DFT results

triclinic C14H9Cl2N (P-1, #2) | DFT-HSE06 | calculated smallest direct band-gap energy Eg,dir: 3.40 eV | calculated band gap including spin-orbit coupling: 3.32 eV
orthorhombic Ca2ScAlSe5 (Cmc21, #36) | DFT-r2SCAN (remark: without LO-TO splitting) | highest-frequency Γ mode without LO–TO splitting: 439 cm^-1
monoclinic V4W2Ga3C3 (C2/c, #15) | DFT-r2SCAN | DOS(EF): 0.48 per eV per atom
monoclinic In6NbSbTe4 (C2/m, #12) | OFR2 | average DOS within approximately ±0.4 eV of the Fermi level: 0.473 states/eV per atom
elpasolite-type K2LiFeF6 | DFT-HSE06 | calculated band-gap energy: 5.12 eV
triclinic Lu12Y11NbO26(O2)11 (P1, #1) | DFT-r2SCAN | density ρ: 7.31 g/cm^3 | energy relative to the most stable decomposition products: 54 meV/atom | cohesive energy Ec: 6.53 eV/atom
tetragonal Co5ZnAl2B2 (P4/mbm, #127) | DFT-r2SCAN | per-atom electron population of the occupied B(2p) states: 2.7 | B 2p-band center vs. EF (occupied states): -4.88 eV
monoclinic BeB2O4 (Cc, #9) | DFT-r2SCAN | bulk modulus B: 250 GPa